DFT results

Boltzmann equation in r²SCAN+rVV10 run on chalcopyrite GaLiTe2 finished: fraction of the phonon thermal conductivity carried by interband tunneling at 300 K (r2SCAN BTE) = 1.00 %, r2SCAN Boltzmann-transport lattice thermal conductivity anisotropy (highest/lowest direction) at 300 K = 1.36, lattice contribution to the thermal conductivity along the least conducting axis at 300 K, calculated by solving the BTE with the r²SCAN functional = 5.28 W/(m K), r2SCAN BTE mode-averaged phonon linewidth normalized by frequency at 300 K = 1.00 %, direction-averaged lattice thermal conductivity κ_L at 300 K from dispersion-corrected r2SCAN = 5.9 W/(m K)
Boltzmann equation in r²SCAN run on AgGaO4Zn2 (I-42m, tetragonal) finished: fraction of the phonon thermal conductivity carried by interband tunneling at 300 K (r2SCAN BTE) = 5.65 %, r2SCAN Boltzmann-transport lattice thermal conductivity anisotropy (highest/lowest direction) at 300 K = 1.02, lattice contribution to the thermal conductivity along the least conducting axis at 300 K, calculated by solving the BTE with the r²SCAN functional = 3.78 W/(m K), r2SCAN BTE mode-averaged phonon linewidth normalized by frequency at 300 K = 2.58 %, isotropic average of the lattice thermal conductivity tensor at 300 K (Boltzmann transport, r2SCAN meta-GGA) = 3.83 W/(m K)
Boltzmann equation in r²SCAN run on Ca3Si8P14 (P21/c) finished: fraction of the phonon thermal conductivity carried by interband tunneling at 300 K (r2SCAN BTE) = 11.74 %, r2SCAN Boltzmann-transport lattice thermal conductivity anisotropy (highest/lowest direction) at 300 K = 1.69, lattice contribution to the thermal conductivity along the least conducting axis at 300 K, calculated by solving the BTE with the r²SCAN functional = 2.24 W/(m K), r2SCAN BTE mode-averaged phonon linewidth normalized by frequency at 300 K = 1.07 %, average lattice thermal conductivity at 300 K (r2SCAN) = 2.93 W/(m K)
Boltzmann equation in r²SCAN+rVV10 run on chalcopyrite AgAlTe2 finished: fraction of the phonon thermal conductivity carried by interband tunneling at 300 K (r2SCAN BTE) = 5.58 %, r2SCAN Boltzmann-transport lattice thermal conductivity anisotropy (highest/lowest direction) at 300 K = 1.11, lattice contribution to the thermal conductivity along the least conducting axis at 300 K, calculated by solving the BTE with the r²SCAN functional = 1.43 W/(m K), r2SCAN BTE mode-averaged phonon linewidth normalized by frequency at 300 K = 2.72 %, direction-averaged lattice thermal conductivity κ_L at 300 K from dispersion-corrected r2SCAN = 1.53 W/(m K)
Boltzmann equation in r²SCAN+rVV10 run on AgCdInSe3 (Cm) finished: fraction of the phonon thermal conductivity carried by interband tunneling at 300 K (r2SCAN BTE) = 12.79 %, r2SCAN Boltzmann-transport lattice thermal conductivity anisotropy (highest/lowest direction) at 300 K = 1.61, lattice contribution to the thermal conductivity along the least conducting axis at 300 K, calculated by solving the BTE with the r²SCAN functional = 0.63 W/(m K), r2SCAN BTE mode-averaged phonon linewidth normalized by frequency at 300 K = 5.26 %, direction-averaged lattice thermal conductivity κ_L at 300 K from dispersion-corrected r2SCAN = 0.781 W/(m K)
Boltzmann equation in r²SCAN run on Li2O4Rb2Si (P-1, triclinic) finished: fraction of the phonon thermal conductivity carried by interband tunneling at 300 K (r2SCAN BTE) = 23.01 %, r2SCAN Boltzmann-transport lattice thermal conductivity anisotropy (highest/lowest direction) at 300 K = 1.50, lowest directional κ_L at 300 K (r2SCAN) = 1.02 W/(m K), r2SCAN BTE mode-averaged phonon linewidth normalized by frequency at 300 K = 3.93 %, isotropic average of the lattice thermal conductivity tensor at 300 K (Boltzmann transport, r2SCAN meta-GGA) = 1.32 W/(m K)
Boltzmann equation in r²SCAN run on CdCu2S3SeSn (Cm, monoclinic) finished: fraction of the phonon thermal conductivity carried by interband tunneling at 300 K (r2SCAN BTE) = 1.94 %, r2SCAN Boltzmann-transport lattice thermal conductivity anisotropy (highest/lowest direction) at 300 K = 1.19, lattice contribution to the thermal conductivity along the least conducting axis at 300 K, calculated by solving the BTE with the r²SCAN functional = 4.75 W/(m K), r2SCAN average phonon linewidth-to-frequency ratio at 300 K = 3.2 %, average lattice thermal conductivity at 300 K (r2SCAN) = 5.36 W/(m K)
Boltzmann equation in r²SCAN run on Ca2GeO4 (P21/c, monoclinic) finished: fraction of the phonon thermal conductivity carried by interband tunneling at 300 K (r2SCAN BTE) = 33.27 %, r2SCAN Boltzmann-transport lattice thermal conductivity anisotropy (highest/lowest direction) at 300 K = 1.24, lowest directional κ_L at 300 K (r2SCAN) = 2.03 W/(m K), r2SCAN BTE mode-averaged phonon linewidth normalized by frequency at 300 K = 3.83 %, isotropic average of the lattice thermal conductivity tensor at 300 K (Boltzmann transport, r2SCAN meta-GGA) = 2.24 W/(m K) [lab value: Ca2GeO4 (cunyite, Pnma): thermal conductivity 0.03 W/(cm K) (298 K, Cr4+-doped laser crystal)]